Simulation summary

CsCr₃Se₃ [P6₃/m, #176] by PBE => cell volume 337.8 Å³, number of atoms in the cell 14
BaSrSi₂O₆ [P2₁, #4] by r²SCAN => cell volume 303.0 Å³, number of formula units Z 2, volume per atom 15.15 Å³